First-principles data

Formula, Symmetry, Theory, Result
LuSi, Cmcm, HISS, unit cell volume 159.4 Å³; number of atoms in the cell 8
Ag3CuRh, Cm, optB88-vdW, unit cell volume (Z = 2) 159.5 Å³; volume per atom 15.95 Å³
Hf3SrBaS8, Cm, DFT-PBEsol, cell volume (Z = 2) 664.9 Å³
Ni2Ho2Ca, C2/m, DFT-r2SCAN, unit-cell volume (Z = 4) 463.8 Å³; volume per atom 23.19 Å³
NbAg3, P4/nmm, DFT-r2SCAN, cell volume 139.3 Å³; number of formula units Z 2; volume per atom 17.41 Å³
Sn4Cd4AgRh4Li3, P-43m, r²SCAN+rVV10, cell volume (Z = 1) 272.8 Å³; volume per atom 17.05 Å³
Li2Zr2TaN5, C2, DFT-r2SCAN, conventional cell volume (20 atoms) 222.6 Å³
Zr2Hf2Se5Te3, Pm, PBE+D3(BJ), volume of the unit cell 311.9 Å³; number of atoms in the cell 12